Computed values

Within r2SCAN + SOC, CuMgMn3O8 (copper magnesium manganese oxide) (C2/m) is found to have a magnetic polarization J (spin only) of 0.65 T.
intermetallic Y4MnGa12 (Im-3m) was studied in r2SCAN + SOC, where its magnetic polarization J (spin only) equals 0.09 T.